Calculated properties

Ga3Cu4PdLa2 in P-4m2 / r2SCAN / unscreened free-carrier plasma energy ħω_p: 4.43 eV / lowest bare plasma energy over all polarisations: 3.30 eV / lowest volume plasmon energy Ep: 12.89 eV / LSPR quality factor −ε′/ε″ (λ = 633 nm): 0.58 / solar absorptance of an opaque sample: 35 % / T_lum (film thickness 10 nm): 35 %
β-NaFeO2-type ZnGeN2 / PBEsol, with the gap widened to HSE06's / electronic part of the relative permittivity after widening the bandgap to that of HSE06: 5.2 / static dielectric constant with the band gap corrected to the HSE06 value: 10.0
Ag3F2 in I4/mmm / r2SCAN / crystal density: 8.59 g/cc
Nb5TaSb2 in P-4m2, (101) facet, 2 Sb termination above TaNb and, on the other side, 2 Nb termination above 2 Nb and TaNb / r2SCAN / average surface energy: 2.07 J/m^2 / mean tensile surface stress averaged over in-plane directions: 3.0 N/m